First-principles data

crystal	symmetry	functional	R at λ = 450 nm [%]	R at λ = 550 nm [%]	R at λ = 633 nm [%]	R at λ = 650 nm [%]
CaLa₂In₃	P3̄m1	r2SCAN meta-GGA	62	65	61	60
TiAg₂Zn₄	Cmmm	r2SCAN meta-GGA	68	62	66	66
Ca₂Mg₃Ag	P6₃/mmc	r2SCAN meta-GGA	66	82	83	83
Zr₂TiN₃	Immm	r2SCAN meta-GGA	46	73	84	86
Mg₅Sn₃	Cmmm	r2SCAN meta-GGA	72	68	69	69
VRh₂Zn	P4/mmm	r2SCAN meta-GGA	58	61	61	61
Y₃AgIn₂	P3̄m1	r2SCAN meta-GGA	52	52	54	54
Ti₂Nb₆Sn	C2/m	r2SCAN meta-GGA	54	57	60	61
Yb₄Ni₆Al₂₃	C2/m	r2SCAN meta-GGA	58	56	58	58
Y₅Ru₄Ag	P4/mmm	r2SCAN meta-GGA	38	48	48	49
La₂Au₆In	P3̄m1	r2SCAN meta-GGA	53	61	61	60
Hf₂ZrZn₃	P4/mmm	r2SCAN meta-GGA	55	58	55	55